## Sn6In5 (C2/m)
r2SCAN meta-GGA results
unit cell volume (Z = 2): 613.7 Å³

## Hf3Pd2 (I4/mmm)
r2SCAN meta-GGA results
volume of the unit cell (Z = 2): 190.9 Å³

## TaMo2N3 (P-3m1)
r2SCAN meta-GGA results
volume of the unit cell (12 atoms): 122.8 Å³

## VTiNb2O8 (Cm)
CHGNet 0.3.0 (machine-learned potential) results
unit cell volume (24 atoms): 322.7 Å³